At the r2SCAN+U level, LiOsMoO$_6$ (space group No. 102) shows a unit cell volume of 195.1 Å³ and a number of formula units Z of 2.
At the r2SCANh level, Cd2MnNbO6 (space group C2) (remark: not the ground state) shows a conventional cell volume of 231.5 Å³ and a number of formula units Z of 2.
According to rMS-RPBEl, La6LuGaO (space group F-43m) has a volume of the conventional unit cell (Z = 4) of 1093 Å³.
According to MACE-MPA-0 (machine-learned potential), ordered NaAl<sub>0.5</sub>Ga<sub>0.5</sub>Si<sub>2</sub>O<sub>6</sub> (space group C2, monoclinic) has a cell volume (40 atoms) of 427.7 Å³.
At the SevenNet-l3i5+D3(BJ) (machine-learned potential) level, 2H-YCuO2 (space group P63/mmc) shows a unit-cell volume of 123.0 Å³ and a number of atoms in the cell of 8.
According to r²SCAN, CaMgPt2Ga (space group I-4m2) has a cell volume (10 atoms) of 194.2 Å³.
According to r²SCAN, CaFe$_{15}$As$_{32}$ (space group No. 12) has a cell volume V of 1562 Å³ and a number of formula units Z of 2.
According to PET-OMat-S (machine-learned potential), Ge$_7$C$_5$ (space group No. 146) has a volume of the unit cell (hexagonal axes, 36 atoms) of 506.3 Å³.